Simulation summary

1. KC8 (space group Fddd): r²SCAN intrinsic resistivity at 300 K 11 μΩ·cm [expt.: resistivity 515 μΩ cm (along c, conductivity, first-stage graphite intercalation compound)]
2. AgGaGeS4 (space group I-4), Sb_Ge center: r2SCAN with HSE06 band edges number of unpaired spins in charge state +1 0.00, number of unpaired spins in charge state 0 1, number of unpaired spins in charge state -1 0.00
3. MgPH (space group Ama2): HSEsol computed bandgap energy 2.7 eV
4. Ba4MgSi2N6 (space group Fddd), Si vacancy: HSE (+2/+1) CTL above the VBM 1.77 eV, (+2/+1) CTL below the CBM 0.78 eV, (+1/0) CTL above the VBM 1.84 eV, (+1/0) CTL below the CBM 0.71 eV, (-3/-4) CTL above the VBM 2.09 eV, (-3/-4) CTL below the CBM 0.47 eV
5. SrPdPtO6 (space group P312): HSE computed direct gap E_g^dir 1.09 eV
6. PdPt6Sb (space group P4/mmm): r²SCAN interband contribution to ε_2 at 0.5 eV 124, interband contribution to ε_2 at 0.75 eV 80, interband contribution to ε_2 at 1 eV 44, interband contribution to ε_2 at 1.25 eV 36, interband contribution to ε_2 at 1.5 eV 35, interband contribution to ε_2 at 2 eV 28
7. TmAuGe (space group P63mc): r²SCAN number of electrons in occupied 5d states per Tm atom 2.2, centroid of the occupied Tm 5d PDOS (E_F = 0) -3.90 eV, number of electrons in occupied 5d states per Au atom 9.5, centroid of the occupied Au 5d PDOS (E_F = 0) -6.18 eV, number of electrons in occupied 4s states per Ge atom 1.4, centroid of the occupied Ge 4s PDOS (E_F = 0) -9.80 eV
8. Na2CeBr6 (space group R-3): HSE computed bandgap energy 2.7 eV
9. RbSnCl2I (space group P21/m), (110) surface plane, 9.2 Å thin film: GGA-PBEsol specific surface energy 0.1 J m-2
10. BaNiZrS3 (space group Cmcm): r²SCAN interband contribution to ε_2 at 3 eV 4.2, interband contribution to ε_2 at 5 eV 5.7
11. Ba4AsPBr2 (space group P2/m): r2SCAN+rVV10 shifted to the HSE06 gap n(589 nm, E ⊥ ab) 2.68, b-axis refractive index at 589 nm 2.71, refractive index n along [100] at λ = 589 nm 2.71
12. LaCu0.125Ga0.875O3 (space group R-3c), substitutionally disordered alloy: r²SCAN average magnitude of the local Cu spin moment (atomic spheres) 0.95 μB
13. FeNiZn (space group I4mm): r²SCAN volume per atom 12 Å^3/atom
14. MnCu12Ga3 (space group P4/mmm): r²SCAN Fermi-level density of states 0.29 per eV per atom
15. BaNb6S8 (space group P-6): GGA-PBEsol volume per atom 18 Å^3/atom
16. double perovskite Ba2ZnWO6: AFQMC on cohesion (with the RPA's size correction) auxiliary-field QMC cohesive energy E_coh 5.759 eV per atom, relative correlation contribution to the cohesive energy 43 %